Calculated properties

Compound & Space group & System & Functional & Remark & Energy referenced to the solution from a ferromagnetic initial guess [meV per Mn atom] \\
\hline
B$_2$Ba$_2$MnO$_6$ & C2/m & ↑↓↑↓ spin stacking of (001) planes & DFT-HSE06 & doubtful: it includes the strain energy of another functional's geometry & -0.55 \\
LaMnAl6 & P4/mmm & no spin & r2SCAN+rVV10 & doubtful: it includes the strain energy of another functional's geometry & 948.5 \\
MnO$_6$PdPt & P$\bar{3}$1c & ↑↓↑↓ spin stacking of (0001) planes & DFT-PBEsol & doubtful: it includes the strain energy of another functional's geometry & 0.89 \\